First-principles data

At the r2SCAN level, CaPd5Si (P4/mmm) shows an energy above the convex hull of 47 meV/atom, an atomization energy per atom of 4.53 eV per atom, a DOS at EF of 0.23 per eV per atom, a γ_band of 3.71 mJ/(mol K²) and a theoretical density of 8.74 g/cm^3. According to r2SCAN, Fe₆Ge₅ (C2/m) has an energy above the convex hull of 103 meV/atom, an atomization energy per atom of 4.26 eV per atom, a DOS at EF of 0.42 per eV per atom, a γ_band of 10.8 mJ/(mol K²) and a theoretical density of 8.00 g/cm^3. At the PBEsol+DMFT level, Cr₄FeNb₅(110) (P4/mmm) (4.3 Å thick film) shows an electronic specific heat coefficient of 122.7 mJ/(mol K²). At the r2SCAN level, TbPtSn (Pnma) (remark: 4f levels left out) shows an energy above the convex hull of 21 meV/atom, a DOS at EF of 0.44 per eV per atom, a γ_band of 3.12 mJ/(mol K²), a theoretical density of 11.96 g/cm^3 and a ΔEf with SOC of -1.159 eV per atom. At the PBEsol+DMFT level, B11 TiAu (P4/nmm) shows an electronic specific heat coefficient of 2.796 mJ/(mol K²). According to r2SCAN, harmonic, BaCuSb (P6₃/mmc) has a r2SCAN vibrational entropy at 298 K of 133.2 J/(mol K), a frequency of the top phonon branch at Γ at the r2SCAN level, ignoring LO-TO splitting of 162 cm^-1, a largest-magnitude imaginary frequency in the r2SCAN phonon spectrum (shown as negative, 0 if none) of 0 cm^-1, a min ω_opt(Γ) (r2SCAN, < 0 if imaginary) of 62 cm^-1, a first moment of the normalized r2SCAN phonon density of states of 102 cm^-1 and a phonon zero-point energy computed with the r2SCAN functional of 19.1 meV/atom. At the r2SCAN level, Hf₃N₈Sc₄Ti (R3̄m) shows an energy above the convex hull of 16 meV/atom, an atomization energy per atom of 6.98 eV per atom, a DOS at EF of 0.26 per eV per atom, a γ_band of 9.8 mJ/(mol K²), a theoretical density of 8.11 g/cm^3 and a ΔEf with SOC of -2.093 eV per atom. At the PBEsol+DMFT level, NbTa2 (Fd-3m) (on the lattice of ZrTa2) shows an electronic specific heat coefficient of 12.297 mJ/(mol K²). According to r2SCAN, TiTa2Ru (I4/mmm) has an energy above the convex hull of 58 meV/atom, an atomization energy per atom of 7.09 eV per atom, a DOS at EF of 0.62 per eV per atom, a γ_band of 5.80 mJ/(mol K²), a theoretical density of 12.95 g/cm^3 and a ΔEf with SOC of -0.372 eV per atom. According to r2SCAN, CuGe₂LaMg (I4̄m2) has an energy above the convex hull of 54 meV/atom, an atomization energy per atom of 4.03 eV per atom, a DOS at EF of 0.46 per eV per atom, a γ_band of 5.40 mJ/(mol K²) and a theoretical density of 6.17 g/cm^3. According to r2SCAN+U, alpha-Cr₂O₄Sr has a phonon entropy Sph(50 K) of 5.6 J/(mol K), a phonon entropy Sph(100 K) of 23.8 J/(mol K), a phonon entropy Sph(200 K) of 72.1 J/(mol K), a phonon entropy Sph(298 K) of 118.3 J/(mol K), a phonon entropy Sph(600 K) of 222.6 J/(mol K) and a phonon entropy Sph(1000 K) of 307.3 J/(mol K). At the r2SCAN level, cesium lithium chromate (CsLiCrO4) (P2₁/c) shows an isochoric heat capacity CV at T = 50 K of 44.8 J/(mol K), an isochoric heat capacity CV at T = 100 K of 71.4 J/(mol K), an isochoric heat capacity CV at T = 200 K of 107.8 J/(mol K), an isochoric heat capacity CV at T = 298 K of 129.5 J/(mol K), an isochoric heat capacity CV at T = 600 K of 158.2 J/(mol K) and an isochoric heat capacity CV at T = 1000 K of 168.0 J/(mol K). At the PBEsol+DMFT level, C₄NNb₅ (R3̄m) shows an electronic specific heat coefficient of 9.38 mJ/(mol K²). According to r2SCAN+rVV10, Ca2SiSe4 (Ama2) has an isochoric heat capacity CV at T = 50 K of 59.5 J/(mol K), an isochoric heat capacity CV at T = 100 K of 112.0 J/(mol K), an isochoric heat capacity CV at T = 200 K of 149.1 J/(mol K), an isochoric heat capacity CV at T = 298 K of 161.7 J/(mol K), an isochoric heat capacity CV at T = 600 K of 170.8 J/(mol K) and an isochoric heat capacity CV at T = 1000 K of 173.6 J/(mol K). At the r2SCAN, quasi-harmonic to first order, at constant pressure, with the electrons' part, if any level, B3 beryllium telluride (BeTe) shows a r2SCAN isobaric heat capacity at 300 K of 42.0 J/(mol K). At the r2SCAN level, Ir₂La₃O (C2/c) shows an energy above the convex hull of 104 meV/atom, an atomization energy per atom of 6.29 eV per atom, a DOS at EF of 0.43 per eV per atom, a γ_band of 6.06 mJ/(mol K²), a theoretical density of 9.51 g/cm^3 and a ΔEf with SOC of -1.454 eV per atom. According to r2SCAN, dhcp aluminum (Al) has an energy above the convex hull of 16 meV/atom, an atomization energy per atom of 3.58 eV per atom, a DOS at EF of 0.35 per eV per atom, a γ_band of 0.83 mJ/(mol K²) and a theoretical density of 2.80 g/cm^3. In experiments on Al (Fm-3m), the cohesive energy is 326.4 kJ/mol (enthalpy of atomisation). In experiments on Al (fcc, Fm-3m), the density is 2.7 g/cm³. In experiments on Al (phase not stated), the Sommerfeld coefficient is 1.35 mJ/(mol K²) (printed for a 27 g block, i.e. one mole). According to r2SCAN+rVV10, MoSb (P4/nmm) has an energy above the convex hull of 115 meV/atom, an atomization energy per atom of 4.30 eV per atom, a DOS at EF of 0.49 per eV per atom, a γ_band of 2.30 mJ/(mol K²), a theoretical density of 8.62 g/cm^3 and a ΔEf with SOC of 0.104 eV per atom. At the PET-MAD, harmonic, at constant volume, on a structure that the potential relaxed and DFT didn't level, Cu₄Nb (Pmma) shows a constant-volume heat capacity CV at 298 K (MLIP, harmonic approximation) of 117.5 J/(mol K). At the r2SCAN level, ordered SrMg₂.₅Zn₂.₅ (Pmmm) shows an energy above the convex hull of 38 meV/atom, an atomization energy per atom of 1.76 eV per atom, a DOS at EF of 0.44 per eV per atom, a γ_band of 6.18 mJ/(mol K²) and a theoretical density of 3.89 g/cm^3. According to r2SCAN+rVV10, gallium(III) sulfide (Ga2S3) (I4₁md) has a phonon entropy Sph(50 K) of 17.5 J/(mol K), a phonon entropy Sph(100 K) of 48.5 J/(mol K), a phonon entropy Sph(200 K) of 103.5 J/(mol K), a phonon entropy Sph(298 K) of 145.0 J/(mol K), a phonon entropy Sph(600 K) of 226.5 J/(mol K) and a phonon entropy Sph(1000 K) of 289.0 J/(mol K). In the lab, Ga2S3 (Cc) shows a standard entropy of 142 J/(mol K). At the r2SCAN+rVV10 level, amorphous Bi50Pb50 oxide (remark: a learned potential made the glass; the cells have voids) shows a vibrational entropy (300 K) of 3.94 k_B per atom and a zero-point energy of 44.1 meV/atom. According to r2SCAN, AlCu₅Zn (Cmcm) has an energy above the convex hull of 96 meV/atom, an atomization energy per atom of 3.56 eV per atom, a DOS at EF of 0.28 per eV per atom, a γ_band of 4.62 mJ/(mol K²) and a theoretical density of 7.61 g/cm^3. According to r2SCAN+rVV10, NdYb3S6 (P21/m) has an energy above the convex hull of 53 meV/atom, a DOS at EF of 0.54 per eV per atom, a γ_band of 12.7 mJ/(mol K²), a theoretical density of 6.25 g/cm^3 and a total magnetization excluding the 4f moments of neodymium of 0.00 μB per formula unit. At the r2SCAN+U level, Ca2FeNbO6 (P21/c) shows a phonon entropy Sph(50 K) of 7 J/(mol K), a phonon entropy Sph(100 K) of 40 J/(mol K), a phonon entropy Sph(200 K) of 122 J/(mol K), a phonon entropy Sph(298 K) of 193 J/(mol K), a phonon entropy Sph(600 K) of 346 J/(mol K) and a phonon entropy Sph(1000 K) of 468 J/(mol K). According to PET-MAD, harmonic, at constant volume, on a structure that the potential relaxed and DFT didn't, AlInO₄Sr (Pnma) has a constant-volume heat capacity CV at 298 K (MLIP, harmonic approximation) of 132.3 J/(mol K). According to r2SCAN, ScHfPdAu (F-43m) has an energy above the convex hull of 91 meV/atom, an atomization energy per atom of 5.16 eV per atom, a DOS at EF of 0.73 per eV per atom, a γ_band of 6.92 mJ/(mol K²), a theoretical density of 11.69 g/cm^3 and a ΔEf with SOC of -0.704 eV per atom. According to PBEsol+DMFT, AsO₄Pd(110) (I4₁md) (6.9 Å thick film) has an electronic specific heat coefficient of 25.644 mJ/(mol K²). At the r2SCAN+rVV10 level, P₄SiSr₄ (P4₂/nmc) shows an isochoric heat capacity CV at T = 50 K of 62.1 J/(mol K), an isochoric heat capacity CV at T = 100 K of 133.2 J/(mol K), an isochoric heat capacity CV at T = 200 K of 189.0 J/(mol K), an isochoric heat capacity CV at T = 298 K of 206.1 J/(mol K), an isochoric heat capacity CV at T = 600 K of 219.6 J/(mol K) and an isochoric heat capacity CV at T = 1000 K of 222.3 J/(mol K). At the r2SCAN level, ordered Mg₁.₅Zn₁.₅Ag (Pmmm) shows an energy above the convex hull of 81 meV/atom, an atomization energy per atom of 2.01 eV per atom, a DOS at EF of 0.24 per eV per atom, a γ_band of 2.28 mJ/(mol K²) and a theoretical density of 5.97 g/cm^3. According to r2SCAN, Ni₃Pt₂Rh₃ (Pmmm) has an energy above the convex hull of 35 meV/atom, an atomization energy per atom of 5.24 eV per atom, a DOS at EF of 1.04 per eV per atom, a γ_band of 19.68 mJ/(mol K²), a theoretical density of 13.77 g/cm^3 and a ΔEf with SOC of -0.037 eV per atom. According to r2SCAN, V2FeRh (Pmma) has an energy above the convex hull of 124 meV/atom, an atomization energy per atom of 5.05 eV per atom, a DOS at EF of 0.83 per eV per atom, a γ_band of 7.84 mJ/(mol K²) and a theoretical density of 8.16 g/cm^3.